PET-MAD-S 1.6 (machine-learned potential) gives KNi₂Se₂ (#139) a cell volume V (Z = 2) of 200.4 Å³.

DFT-PBEsol predicts that CaGePdSn (#160) has a unit cell volume (hexagonal axes) of 274.9 Å³ and a number of formula units Z of 3.

optB88-vdW predicts that MoW2N6 (C222) has a unit cell volume of 377.8 Å³ and a number of formula units Z of 2.

PET-MAD-S 1.6 (machine-learned potential) predicts that CdHgSe₄Zn₂ (#6) has a volume of the conventional unit cell (8 atoms) of 206.2 Å³.

r2SCAN+rVV10 predicts that Ru₂SnTe (#31) has a unit-cell volume (Z = 2) of 147.0 Å³ and a volume per atom of 18.38 Å³.

optB88-vdW gives AlMg₆Si (#123) a volume of the conventional unit cell (8 atoms) of 160.3 Å³ and a volume per atom of 20.04 Å³.

SevenNet-0 (machine-learned potential) gives Al₂Ni₂Sc (#129) a cell volume (Z = 2) of 151.1 Å³.

DFT (r2SCAN) predicts that Hf₂NbO₈Y (#13) has a unit cell volume (Z = 2) of 281.0 Å³.

r2SCAN+rVV10 predicts that Ba₃Br₇Tl (#63) has a cell volume (Z = 4) of 1780 Å³.

DFT (r2SCAN) predicts that AlCuInLiSe₄ (#82) has a cell volume (16 atoms) of 379.4 Å³.

TPSS gives Y3BiO (Pm-3m) a conventional cell volume of 110.3 Å³ and a number of formula units Z of 1.

DFT (r2SCAN) gives KS₂Y (#166) a conventional cell volume (hexagonal axes, Z = 3) of 310.6 Å³.

MACE-MPA-0 (machine-learned potential) predicts that AlAs₂Ga₃P₂ (#8) has a cell volume of 354.3 Å³, a number of formula units Z of 2 and a volume per atom of 22.14 Å³.

DFT (r2SCAN) predicts that Co₂Y₅Zn₄ (#10) has a unit cell volume of 232.1 Å³ and a number of formula units Z of 1.

DFT (r2SCAN) predicts that AlBCu₂S₄ (#82) has a unit cell volume (Z = 2) of 258.4 Å³.

r2SCAN+SOC predicts that Hg₂SeTe (#156) has a unit cell volume of 385.9 Å³, a number of formula units Z of 3 and a volume per atom of 32.16 Å³.